Calculated properties

r2SCAN+rVV10 gives hexagonal-diamond Ge (P63/mmc) a conventional cell volume (4 atoms) of 90.32 Å³.

DFT (PBE) gives Si2CGe (P3m1, no. 156) a unit-cell volume (8 atoms) of 124.6 Å³ and a volume per atom of 15.57 Å³.

r2SCAN meta-GGA predicts that BaIr2Si9 (C2/c, no. 15) has a volume of the unit cell of 833.8 Å³ and a number of formula units Z of 4.

r2SCAN+rVV10 predicts that Sc2BiTe (Pbcm) has a volume of the conventional unit cell (Z = 4) of 422.4 Å³.

rVV10 gives YHBrI (P6_3mc, no. 186) a cell volume V (8 atoms) of 196.8 Å³.

rev-vdW-DF2 gives TaPtAl (I4mm, no. 107) a volume of the unit cell of 93.99 Å³ and a number of atoms in the cell of 6.

rVV10 gives Ge2HCl5 (P21/c) a volume of the unit cell of 834.3 Å³ and a number of atoms in the cell of 32.

r2SCAN+SOC predicts that Ca2AgGa (Fm-3m, no. 225) has a cell volume (Z = 4) of 394.4 Å³.

r2SCAN meta-GGA gives BeZnP4 (P2_1/c, no. 14) a unit cell volume of 428.6 Å³ and a number of formula units Z of 4.

r2SCAN meta-GGA predicts that TlBiF6 (Pmn21) has a volume of the conventional unit cell of 210.6 Å³ and a number of formula units Z of 2.

r2SCAN meta-GGA gives HfGe2 (Cmcm) a unit cell volume (Z = 4) of 213.5 Å³.

DFT (PBEsol) predicts that Ba4Si3GeO12 (P1, no. 1) has a unit cell volume of 321.5 Å³ and a number of formula units Z of 1.

MACE-MPA-0 (machine-learned potential) gives GeSiO4 (C222_1, no. 20) a unit cell volume of 376.2 Å³ and a number of formula units Z of 4.

r2SCAN meta-GGA gives Sr2RhSe3F (C2/m, no. 12) a conventional cell volume (Z = 4) of 661.1 Å³.

HSEsol gives ScZn2NiB (P4/mmm, no. 123) a unit-cell volume of 65.80 Å³ and a number of atoms in the cell of 5.

rVV10 gives Sn2SiGeSe8 (P-1, no. 2) (remark: doubtful: it relaxed to a cell whose proportions differ from the given one's by over 8%) a unit cell volume of 301.4 Å³ and a number of formula units Z of 1.

DFT (PBE) predicts that Ta3NbV2N6 (P3, no. 143) has a volume of the unit cell (12 atoms) of 131.0 Å³ and a volume per atom of 10.92 Å³.

MS0 predicts that KNa2Sb (Fm-3m, no. 225) has a cell volume of 453.4 Å³ and a number of formula units Z of 4.

PBE+D4 predicts that wurtzite ZnO has a unit cell volume (Z = 2) of 48.45 Å³ and a volume per atom of 12.11 Å³.

DFT (PBEsol) gives NbW2Al (P4/mmm, no. 123) a conventional cell volume (Z = 1) of 63.27 Å³ and a volume per atom of 15.82 Å³.

r2SCAN meta-GGA gives Y2Ni2Ge (Immm, no. 71) a cell volume of 181.4 Å³, a number of atoms in the cell of 10 and a volume per atom of 18.14 Å³.

PET-OMAD-S (machine-learned potential) gives ScPd6Ge2 (P-62m, no. 189) a conventional cell volume of 135.6 Å³ and a number of atoms in the cell of 9.

r2SCAN+rVV10 predicts that Rb2AgH3 (Fmmm, no. 69) has a unit cell volume of 1237 Å³ and a number of formula units Z of 8.

DFT (PBE) gives Rb2HgF4 (I4/mmm, no. 139) a conventional cell volume (Z = 2) of 307.5 Å³.